DFT results

Compound, Symmetry, Theory, Result
AuCu2Se4Si, "I-42m, no. 121", r²SCAN, distance to the convex hull 57 meV atom⁻¹; cohesive energy per atom 3.52 eV atom⁻¹; density of states at the Fermi level 0.77 per eV per atom; bare linear specific-heat coefficient γ_b 14.64 mJ/(mol K²); density 6.39 g/cm³; SOC-corrected formation energy -0.267 eV atom⁻¹
Rh2Se3, "R-3c, no. 167", r²SCAN, distance to the convex hull 5 meV atom⁻¹; cohesive energy per atom 4.20 eV atom⁻¹; density of states at the Fermi level 0.05 per eV per atom; bare linear specific-heat coefficient γ_b 0.65 mJ/(mol K²); density 7.74 g/cm³